Simulation summary

Q: What does r²SCAN+U+rVV10 give for WSeF2 in Pnnm?
A: The calculated density is 7.50 g/cc and the energy above the convex hull of competing phases is 48 meV atom⁻¹.

Task: estimate the r2SCAN result for I6 In1 Na3 in R-3, rhombohedral.
Answer: calculated density 4.121 g/cc, average nearest-neighbor distance 3.019 Å, cell parameter a 7.941 Å, unit cell dimension c 20.92 Å and average distance between I and its 4 nearest neighbours 3.156 Å

Q: What does r2SCAN give for As4 La5 P1 in I4/mmm, tetragonal?
A: The calculated density is 5.792 g/cc, the average nearest-neighbor distance is 3.067 Å, the cell parameter a is 4.365 Å, the unit cell dimension c is 30.85 Å and the avg. NN distance at the P site (6 neighbors) is 3.071 Å.

Task: estimate the r²SCAN+rVV10 result for amorphous In-Ga-Sn-Zn-O (cation ratio In:Ga:Sn:Zn = 33:26:22:19) (remark: a learned potential made the glass).
Answer: mass density (ρ) 6.22 g/cc